{"formula": "AuCoP", "sg": "F-43m, #216", "xc": "HSE06 hybrid DFT", "volume of the unit cell (12 atoms) [Å³]": 188.8}
{"formula": "NbCo2Sn", "sg": "Fm-3m, #225", "xc": "SCAN", "volume of the unit cell (Z = 4) [Å³]": 234.2}
{"formula": "RaV4O10", "sg": "P-1, #2", "xc": "r²SCAN+U", "volume of the unit cell (30 atoms) [Å³]": 413.4}
{"formula": "MnSn2S2Cl2", "sg": "C2/m, #12", "xc": "r²SCAN+rVV10", "volume of the unit cell [Å³]": 701.7, "number of atoms in the cell": 28}
{"formula": "Sc3PdPt2Sn3", "sg": "P-62m, #189", "xc": "MS2", "volume of the unit cell [Å³]": 172.3, "number of atoms in the cell": 9, "volume per atom [Å³]": 19.15}
{"formula": "iron thiogermanate", "sg": "I-42m, #121", "xc": "r2SCAN meta-GGA", "volume of the unit cell [Å³]": 291.8, "number of atoms in the cell": 14, "volume per atom [Å³]": 20.84}
{"formula": "rock-salt HfN", "sg": "Fm-3m", "xc": "RPBE", "volume of the unit cell [Å³]": 94.82, "number of atoms in the cell": 8, "volume per atom [Å³]": 11.85}
{"formula": "elemental antimony", "sg": "Im-3m, #229", "xc": "DFT-LDA", "volume of the unit cell (2 atoms) [Å³]": 51.99}
{"formula": "Mg2GeSiSb4", "sg": "I-4", "xc": "DFT (PBEsol)", "volume of the unit cell [Å³]": 487.7, "number of formula units Z": 2}
{"formula": "matlockite-type SrFCl", "sg": "P4/nmm, #129", "xc": "SevenNet-l3i5 (machine-learned potential)", "volume of the unit cell (Z = 2) [Å³]": 122.7}
{"formula": "Co3Fe2O6", "sg": "Pnnm, #58", "xc": "PBE+U", "volume of the unit cell (22 atoms) [Å³]": 259.2}
{"formula": "MgCd5O6", "sg": "C2, #5", "xc": "DFT (PBE)", "volume of the unit cell [Å³]": 391.3, "number of formula units Z": 2, "volume per atom [Å³]": 16.30}